At the DFT-r2SCAN level, orthorhombic FePtSi (Pnma) shows a magnetic moment of 0.00 μ_B/atom.

At the DFT-PBE level, Zr2TaB6 (P6/mmm) shows a magnetic moment of 0.00 μ_B/atom.

At the r2SCAN+rVV10 level, Na2Li2AgCl5 (Immm) shows a magnetic moment of 0.00 μ_B/atom.

According to DFT-PBE, anyuiite (AuPb2) has a magnetic moment of 0.00 μ_B/atom.

At the DFT-r2SCAN level, tetragonal NaAlSe2 (I-42d) shows a magnetic moment of 0.00 μ_B/atom.

At the DFT-r2SCAN level, orthorhombic CaBi2 (Cmcm) shows a magnetic moment of 0.00 μ_B/atom.

According to rev-vdW-DF2, triclinic Ge2H3I3 (P1) has a magnetic moment of 0.00 μ_B/atom.

At the r2SCAN+rVV10 level, monoclinic Mn2ReCl7 (C2) (remark: the magnetic order is undecided) shows a magnetic moment of 0.00 μ_B/atom.

At the DFT-r2SCAN level, cubic PaPtIn (F-43m) shows a magnetic moment of 0.00 μ_B/atom.

At the r2SCAN+rVV10 level, NiSi3P4 (P-43m) shows a magnetic moment of 0.00 μ_B/atom.

According to r2SCAN+U, monoclinic MnFeW2O8 (P2/c) has a magnetic moment of 0.08 μ_B/atom.

According to HSE06+D3, r-BN (R3m) has a magnetic moment of 0.00 μ_B/atom.

According to DFT-PBE, tetragonal RbLuBr4 (I41/a) has a magnetic moment of 0.00 μ_B/atom.

At the r2SCAN+rVV10 level, chalcopyrite ZnSiAs2 (I-42d) shows a magnetic moment of 0.00 μ_B/atom.

According to DFT-r2SCAN, orthorhombic Th4N4Se3 (Amm2) has a magnetic moment of 0.00 μ_B/atom.

According to DFT-HSE06, tetragonal MgCdSn2P4 (I-4) has a magnetic moment of 0.00 μ_B/atom.

At the DFT-r2SCAN level, monoclinic Ba2CePaO6 (C2/m) (remark: the magnetic order is undecided) shows a magnetic moment of 0.10 μ_B/atom.

At the r2SCAN0 level, rhombohedral Cs3LuBr6 (R-3) shows a magnetic moment of 0.00 μ_B/atom.

According to DFT-PBEsol, tetragonal BaCo2As2 (I4/mmm) (remark: the magnetic order is undecided) has a magnetic moment of 0.13 μ_B/atom.

According to r2SCAN+rVV10, Nb3Co3Sb4 (I-43d) has a magnetic moment of 0.00 μ_B/atom.

According to DFT-r2SCAN, ScC8N (Pmma) has a magnetic moment of 0.00 μ_B/atom.

According to PBE+U, orthorhombic ZnFeO2 (Pna21) has a magnetic moment of 0.00 μ_B/atom.

According to DFT-r2SCAN, monoclinic KYMn2Te4 (Cm) has a magnetic moment of 0.00 μ_B/atom.

According to optB86b-vdW, orthorhombic CsAgCl2 has a magnetic moment of 0.00 μ_B/atom.